{"compound": "Rb2BaOsO6", "space_group": "R-3", "method": "r2SCAN meta-GGA", "energy above hull [meV/atom]": 4, "cohesive energy [eV/atom]": 4.66, "density [g/cm³]": 5.60, "formation energy with spin-orbit coupling [eV/atom]": -1.794}
{"compound": "Hf3MoZn2", "space_group": "P-3m1, #164", "system": "(10-10) facet", "method": "r2SCAN meta-GGA", "work function [eV]": 3.75}
{"compound": "NbPtGa", "space_group": "F-43m, #216", "method": "r2SCAN + SOC", "remark": "The undoped crystal's own electrons and holes change the coefficient by 10 μV/K or more up to 10¹⁸ per cm³ at 600 K and up to 10¹⁹ at 900 K, and the second set's often at heavier doping and lower temperature too. Those values hang on the gap, and on giving electrons and holes the same relaxation time. HSE06 gives these bands a gap of 0.92 eV", "undoped conductivity over relaxation time (300 K) [×10¹⁸ per Ω m s]": 2.7e-05, "undoped conductivity over relaxation time (600 K) [×10¹⁸ per Ω m s]": 0.029, "undoped conductivity over relaxation time (900 K) [×10¹⁸ per Ω m s]": 0.40}
{"compound": "ZnTaNbO6", "space_group": "P21212, #18", "system": "evaluated at temperature T = 300 K", "method": "r2SCAN meta-GGA", "frequency below which heat is carried (50%) [cm-1]": 59, "frequency below which heat is carried (90%) [cm-1]": 195}
{"compound": "Zr2RuPtSb2", "space_group": "I-42d, #122", "method": "r2SCAN meta-GGA", "rms displacement along one axis at 0 K (Zr) [Å]": 0.034, "rms displacement along one axis at 0 K (Ru) [Å]": 0.032, "rms displacement along one axis at 0 K (Pt) [Å]": 0.029, "rms displacement along one axis at 0 K (Sb) [Å]": 0.032}
{"compound": "Fr2ReCl6", "space_group": "Fm-3m, #225", "method": "r2SCAN+rVV10", "distance to the next valence band of its spin [eV]": 0.00}
{"compound": "BaAuIn2Ge", "space_group": "I4mm, #107", "system": "at the lattice parameters of BaAuAl2Ge", "method": "r2SCAN meta-GGA", "resistivity from phonons at 300 K (in the basal plane) [μΩ cm]": 12.87, "resistivity from phonons at 300 K (along c) [μΩ cm]": 50.09, "electron-phonon coupling constant λ": 0.299, "electrons' mean free path at 300 K [nm]": 14.20}
{"compound": "CeB4O6(OH)2Cl", "space_group": "Cc, #9", "method": "r2SCAN+U", "elastic constant (C46) [GPa]": -1.7}
{"compound": "GaB2Sb3", "space_group": "P3m1", "method": "DFT (PBEsol)", "lowest optical phonon at the zone centre (negative if imaginary) [cm⁻¹]": 48.57, "mean lattice thermal conductivity at 300 K [W/(m K)]": 28.88, "lattice thermal conductivity across the c axis at 300 K [W/(m K)]": 34.74, "lattice thermal conductivity along the c axis at 300 K [W/(m K)]": 17.15, "mean lattice thermal conductivity at 300 K with a single isotope of each element [W/(m K)]": 30.13}
{"compound": "YWN3", "space_group": "P21/m, #11", "method": "r2SCAN meta-GGA", "volume [Å³/atom]": 15.6}
{"compound": "ZrNbGaC", "space_group": "P-6m2, #187", "method": "PET-OMat-S (machine-learned potential)", "lowest optical phonon at the zone centre (negative if imaginary) [cm⁻¹]": 70.64}
{"compound": "CsBa2PaS5", "space_group": "Immm", "method": "r2SCAN+rVV10", "quadrupole coupling size (Ba) [MHz]": 34.2, "highest NQR line (Ba) [MHz]": 18.3, "field gradient Vzz (Pa) [×10²¹ V/m²]": -16.0, "field gradient's asymmetry (Pa)": 0.27}